[revPBE] CsBiO3 (Pm-3m): unit cell volume (Z = 1) = 89.53 Å³, volume per atom = 17.91 Å³
[MACE-MPA-0 (machine-learned potential)] spinel cobalt chromite (Fd-3m): unit cell volume (Z = 8) = 600.7 Å³
[r²SCAN+SOC] Rh4Sb3AsSe4 (R3): unit cell volume (hexagonal axes, Z = 3) = 703.5 Å³, volume per atom = 19.54 Å³
[PET-OMat-S (machine-learned potential)] MoSiC2 (P3m1): unit cell volume = 46.48 Å³, number of atoms in the cell = 4